Compound	Symmetry	Method	Result
Cu6Zn5Ge	P2/m	r2SCAN meta-GGA	imaginary dielectric function ε2 (interband only) at 3 eV 11; imaginary dielectric function ε2 (interband only) at 5 eV 6.7
CaLa2Cu	P4mm	r2SCAN meta-GGA	imaginary dielectric function ε2 (interband only) at 0.5 eV 76; imaginary dielectric function ε2 (interband only) at 0.75 eV 49; imaginary dielectric function ε2 (interband only) at 1 eV 40; imaginary dielectric function ε2 (interband only) at 1.25 eV 34; imaginary dielectric function ε2 (interband only) at 1.5 eV 25; imaginary dielectric function ε2 (interband only) at 2 eV 17
ScSi	Cmcm	r2SCAN meta-GGA	imaginary dielectric function ε2 (interband only) at 0.5 eV 63; imaginary dielectric function ε2 (interband only) at 0.75 eV 36; imaginary dielectric function ε2 (interband only) at 1 eV 21; imaginary dielectric function ε2 (interband only) at 1.25 eV 19; imaginary dielectric function ε2 (interband only) at 1.5 eV 16; imaginary dielectric function ε2 (interband only) at 2 eV 13
ZnIn2Ga	P4/mmm	r2SCAN meta-GGA	imaginary dielectric function ε2 (interband only) at 3 eV 3.9; imaginary dielectric function ε2 (interband only) at 5 eV 0.82
NiRu3P8	P2/m	r2SCAN meta-GGA	imaginary dielectric function ε2 (interband only) at 0.5 eV 12; imaginary dielectric function ε2 (interband only) at 0.75 eV 10; imaginary dielectric function ε2 (interband only) at 1 eV 5.9; imaginary dielectric function ε2 (interband only) at 1.25 eV 6.6; imaginary dielectric function ε2 (interband only) at 1.5 eV 5.8; imaginary dielectric function ε2 (interband only) at 2 eV 10
TaNb6W5	Immm	r2SCAN meta-GGA	imaginary dielectric function ε2 (interband only) at 3 eV 20; imaginary dielectric function ε2 (interband only) at 5 eV 23
HfCoCuIn	F-43m	r2SCAN meta-GGA	imaginary dielectric function ε2 (interband only) at 0.5 eV 48; imaginary dielectric function ε2 (interband only) at 0.75 eV 45; imaginary dielectric function ε2 (interband only) at 1 eV 41; imaginary dielectric function ε2 (interband only) at 1.25 eV 41; imaginary dielectric function ε2 (interband only) at 1.5 eV 23; imaginary dielectric function ε2 (interband only) at 2 eV 15
Ba2PdP2	C2/m	r2SCAN+rVV10	imaginary dielectric function ε2 (interband only) at 3 eV 7.8; imaginary dielectric function ε2 (interband only) at 5 eV 6.5